Calculations on Cl substituting for S in In6Se5S (P3m1) (1 in 4) with HSE06+D3(BJ) (remark: doubtful: a missing or small moment may come from starting with too little spin, or none) yield a total magnetization of the cell of 0.000 Bohr magnetons and a maximum local spin moment of 0.000 Bohr magnetons.

With r2SCAN+D3(BJ)-ATM, we obtain for Bi_{S} (site 1 of 3) in Y₃CuSnS₇ (No. 173) (1 in 14) a total magnetization of the cell of 1 Bohr magnetons and a maximum local spin moment of 0.275 Bohr magnetons.

Calculations on neutral Hᵢ in RuSn (No. 221) (32-atom cell) with DFT (PBEsol) (remark: doubtful: the moment doesn't fit the electron count, so bands are partly filled on this k-mesh) yield a total magnetization of the cell of 0.810 Bohr magnetons and a maximum local spin moment of 0.071 Bohr magnetons.

With DFT-LDA, we obtain for neutral V_{B} in Co₄B₆O₁₃ (No. 217) (46-atom cell) (remark: not the ground state) a total magnetization of the cell of 27 Bohr magnetons and a maximum local spin moment of 2.674 Bohr magnetons.

Calculations on Ru_{Zr} in zirconium orthogermanate (No. 15) (1 in 4) with r2SCAN meta-GGA yield a total magnetization of the cell of 2 Bohr magnetons and a maximum local spin moment of 1.552 Bohr magnetons.

With r2SCAN+rVV10, we obtain for Ti_{Bi} in BiCrS₃ (No. 2) (1 in 6) a total magnetization of the cell of 19 Bohr magnetons and a maximum local spin moment of 2.995 Bohr magnetons.

Calculations on neutral V_{Sr} in SrCa₂WN₄ (No. 31) (32-atom cell) with DFT (PBEsol) yield a total magnetization of the cell of 2 Bohr magnetons and a maximum local spin moment of 0.235 Bohr magnetons.

With DFT (PBEsol), we obtain for As substituting for O (2-fold site) in Sr3V2O8 (R-3m) (1 in 16) a total magnetization of the cell of 1 Bohr magnetons and a maximum local spin moment of 0.330 Bohr magnetons.

Calculations on Ca_{Mg} in Mg₂MnO₃ (No. 12) (1 in 8) with r2SCAN+rVV10 yield a total magnetization of the cell of 0.000 Bohr magnetons and a maximum local spin moment of 4.367 Bohr magnetons.

With TASK, we obtain for a neutral Fr vacancy in FrPbF3 (R3c) (30-atom cell) (remark: doubtful: the moment doesn't fit the electron count, so bands are partly filled on this k-mesh) a total magnetization of the cell of 0.559 Bohr magnetons and a maximum local spin moment of 0.090 Bohr magnetons.

With DFT (PBEsol), we obtain for a neutral Ca interstitial in SrCaNI (R3m) (28-atom cell) (remark: doubtful: the moment doesn't fit the electron count, so bands are partly filled on this k-mesh) a total magnetization of the cell of 1.496 Bohr magnetons and a maximum local spin moment of 0.127 Bohr magnetons.